LDA predicts that BaMgPt6O8 (Pm-3) has a volume of the conventional unit cell (16 atoms) of 189.7 Å³.
BEEF-vdW gives Ti2Bi5Se12 (C2/m) a volume of the conventional unit cell (38 atoms) of 1096 Å³ and a volume per atom of 28.85 Å³.
PET-OMat-S+D3(BJ) (machine-learned potential) predicts that Mo3S4Te2 (P3m1) has a volume of the conventional unit cell (Z = 1) of 179.6 Å³.
r2SCAN+rVV10 gives Ac2O3 (P-3m1) a volume of the conventional unit cell (Z = 1) of 90.50 Å³.
BEEF-vdW gives La4SnAsTe2 (P2/m) a volume of the conventional unit cell (8 atoms) of 272.8 Å³.
r2SCAN predicts that Bi5O4F7 (Aea2) has a volume of the conventional unit cell of 1893 Å³ and a number of atoms in the cell of 128.
OFR2 predicts that SnGe3 (P-4m2) has a volume of the conventional unit cell of 101.5 Å³ and a number of formula units Z of 1.
r2SCAN gives Sc5ZrIn2 (Pbam) a volume of the conventional unit cell of 369.0 Å³, a number of formula units Z of 2 and a volume per atom of 23.06 Å³.
MACE-MPA-0 (machine-learned potential) predicts that MnFe2O4 (Fd-3m) has a volume of the conventional unit cell of 661.6 Å³ and a number of atoms in the cell of 56.
r2SCAN gives BaInPF (R-3m) a volume of the conventional unit cell (hexagonal axes) of 602.4 Å³ and a number of atoms in the cell of 24.
MACE-MPA-0+D3(BJ) (machine-learned potential) predicts that Cd2Zn2TeSe3 (R3m) has a volume of the conventional unit cell (hexagonal axes) of 651.7 Å³ and a number of formula units Z of 3.
PBE gives Ca5Ir9B2Sb2 (P-6m2) a volume of the conventional unit cell of 314.5 Å³ and a number of formula units Z of 1.
PBEsol gives WPbO4 (P213) a volume of the conventional unit cell of 396.0 Å³, a number of atoms in the cell of 24 and a volume per atom of 16.50 Å³.
r2SCAN predicts that Pd8Te (I4/mmm) has a volume of the conventional unit cell (18 atoms) of 280.3 Å³.
MS1 gives KZn4As3 (P4/mmm) a volume of the conventional unit cell of 176.5 Å³ and a number of atoms in the cell of 8.
OFR2 gives LaAu2ZnAl2 (P-3m1) a volume of the conventional unit cell of 118.2 Å³ and a number of formula units Z of 1.
r2SCAN gives Nb3W (Immm) a volume of the conventional unit cell (8 atoms) of 139.3 Å³ and a volume per atom of 17.41 Å³.
LDA gives B20 FeSi a volume of the conventional unit cell of 83.36 Å³ and a number of formula units Z of 4.
r2SCAN gives Mn2SiO5 (C2/c) a volume of the conventional unit cell of 354.6 Å³ and a number of formula units Z of 4.
BEEF-vdW gives InGaP2 (P4/mmm) a volume of the conventional unit cell of 78.48 Å³ and a number of atoms in the cell of 4.
PBEsol gives Rh2Co (C2/m) a volume of the conventional unit cell (Z = 4) of 152.2 Å³ and a volume per atom of 12.68 Å³.
MACE-MPA-0 (machine-learned potential) predicts that LaScO3 (Imma) has a volume of the conventional unit cell (20 atoms) of 270.5 Å³.
r2SCAN+rVV10 predicts that Mg4ZnO4(OH)2 (P-3m1) has a volume of the conventional unit cell (13 atoms) of 114.4 Å³.
SevenNet-l3i5+D3(BJ) (machine-learned potential) predicts that InSbSe3 (Cmc21) has a volume of the conventional unit cell (Z = 4) of 525.9 Å³.